Calculated properties

scandium sesquiselenide, isolated sheet, two layers, turned 180°, Se over a deeper Se
functional: PET-MAD-S 1.6+D3(BJ) (machine-learned potential)
binding energy of the two layers: 0.342 J/m²